Simulation summary

compound; space group; expt.; functional; result
LaTa5N4; #12; -; r2SCAN meta-GGA; "density 12.28 g/cm³; energy above competing phases 124 meV/atom; cohesive energy 7.39 eV/atom; states at Fermi level 0.29 per eV per atom"
IrWSe5; #1; -; r2SCAN+rVV10; "density 8.36 g/cm³; energy above competing phases 39 meV/atom; cohesive energy 4.63 eV/atom; states at Fermi level 0.26 per eV per atom"
Ca2Ga2Se2S3; #164; -; vdW-DF-cx; "density 3.65 g/cm³; energy above competing phases 34 meV/atom"
V12CuGe3; #47; -; DFT (PBEsol); "density 7.18 g/cm³; energy above competing phases 28 meV/atom; states at Fermi level 1.66 per eV per atom"
Ta3AlC2 MAX phase; -; density 12.2 g/cm³ (theoretical density from lattice parameters); r2SCAN meta-GGA; "density 12.46 g/cm³; energy above competing phases -14 meV/atom; cohesive energy 7.73 eV/atom; states at Fermi level 0.07 per eV per atom"
HgYAuGa; #216; -; r2SCAN meta-GGA; "density 11.17 g/cm³; mean distance to the nearest neighbour 2.994 Å; lattice constant a 6.915 Å; mean distance from the Hg site to its 8 nearest neighbours 2.994 Å"
ScZrC; #216; -; r2SCAN meta-GGA; "density 4.71 g/cm³; energy above competing phases 44 meV/atom; cohesive energy 6.43 eV/atom; states at Fermi level 0.64 per eV per atom"
Be2(BO3)(OH); #5; Be2(BO3)(OH) (hambergite, Pbca): density 2.36 g/cm³ (printed as specific gravity); r2SCAN+rVV10; "density 2.22 g/cm³; cohesive energy 6.01 eV/atom"